Simulation summary

According to r²SCAN+rVV10, triclinic InCSO₃F₃ (P1̄) has a splitting of the top two valence bands of 0.00 eV.
At the r²SCAN level, monoclinic YTaO₄ (P2₁/c) shows a splitting of the top two valence bands of 0.28 eV.
According to r²SCAN+rVV10, Cs2Li2HfSe4 (C222) has a splitting of the top two valence bands of 0.60 eV.
At the r²SCAN level, monoclinic RbKZnSn (P2₁/m) shows a splitting of the top two valence bands of 0.50 eV.
At the r²SCAN+rVV10 level, trigonal RaMg₂Bi₂ (P3̄m1) shows a splitting of the top two valence bands of 0.00 eV.
According to r²SCAN+rVV10, triclinic C₁₃H₈Br₃NO (P1̄) has a splitting of the top two valence bands of 0.02 eV.
At the r²SCAN level, monoclinic Pb₂As₂O₇ (C2/m) shows a splitting of the top two valence bands of 0.89 eV.
At the r²SCAN+rVV10 level, monoclinic (NS₂)(AsF₆) (C2/m) shows a splitting of the top two valence bands of 0.10 eV.
At the r²SCAN level, hexagonal Ba₃Rh₂MoO₉ (P6₃/mmc) shows a splitting of the top two valence bands of 0.00 eV.
At the r²SCAN+rVV10 level, YGaPo2 (R-3m) shows a splitting of the top two valence bands of 1.19 eV.
According to r²SCAN, monoclinic BaP₃ (C2/m) has a splitting of the top two valence bands of 0.44 eV.
According to r²SCAN+rVV10, monoclinic K₃PmY₂Se₆ (C2/m) has a splitting of the top two valence bands of 0.00 eV.
According to r²SCAN+rVV10, orthorhombic Ba₂HfSeS₃ (Immm) has a splitting of the top two valence bands of 0.00 eV.
At the r²SCAN+rVV10 level, monoclinic Rb₃La₂PrTe₆ (C2/m) shows a splitting of the top two valence bands of 0.00 eV.
According to r²SCAN+rVV10, orthorhombic Ba₂AlSbS₅ (Pnma) has a splitting of the top two valence bands of 0.00 eV.
At the r²SCAN+rVV10 level, rhombohedral Bi₂Te₃ (R3̄c) shows a splitting of the top two valence bands of 0.07 eV.